Formula & Space group & Case & Method & Result & experiment \\
\hline
Rb$_{16}$PdGe$_7$Cl$_{46}$ & #139 & - & hybrid DFT (HSE06) & theoretical energy band gap 2.73 eV & - \\
Na2Sc2UTe6 & No. 12 & - & r2SCAN+rVV10 & cohesive energy E$_c$ 4.15 eV/atom; density 5.44 g/cc & - \\
NiPtS$_4$ & #10 & for T = 300 K & r2SCAN+rVV10 & κ$_L$ along a 66 W m-1 K-1; LTC along the b-axis 99 W m-1 K-1; c-axis phonon thermal conductivity k$_{ph}$ 9.1 W m-1 K-1 & - \\
Ba$_6$Zn$_5$ & #71 & - & DFT (r2SCAN) & density 4.69 g/cc & - \\
β-InSe & #194 & neutral vacancy on the In sublattice, In-rich regime & r2SCAN+rVV10 & unrelaxed defect formation energy 4.00 eV & - \\
SrCaMgP$_2$ & #36 & - & r2SCAN+rVV10 & E$_{form}$ -1.27 eV/atom & - \\
BaPtCd2 & Cmcm & - & DFT (r2SCAN) & ρλ along the worst axis 34.8 ×10⁻¹⁶ Ω m² & - \\
RbZn$_4$AsP$_2$ & #123 & - & DFT (r2SCAN) & EFG tensor eigenvalue V$_{zz}$ for Rb -1.02 ×10²¹ V/m²; EFG asymmetry parameter η at the Rb site 0.00; Rb quadrupolar coupling constant C$_Q$ (absolute value) 3.29 MHz; highest zero-field quadrupole resonance frequency of the Rb nuclei 1.64 MHz; EFG tensor eigenvalue V$_{zz}$ for Zn -5.67 ×10²¹ V/m²; EFG asymmetry parameter η at the Zn site 0.60 & - \\
LiAt·H$_2$O & #51 & - & r2SCAN+rVV10 & E$_{form}$ -1.15 eV/atom & - \\
NiAs-type NiS & - & - & r2SCAN+D4 & E$_{form}$ -0.51 eV/atom & formation enthalpy = -92.8 kJ/mol (NiAs type, 298 K) \\
SrAgSCl & #129 & - & r2SCAN+D3(BJ)-ATM & static relative permittivity 24.2 & - \\
In5Ga5Bi & P-6m2 & - & DFT (r2SCAN) & closest Ga–Ga contact distance 2.62 Å; nearest-neighbour In–Ga distance 2.72 Å; closest In–In contact distance 3.05 Å; nearest-neighbour In–Bi distance 3.12 Å & - \\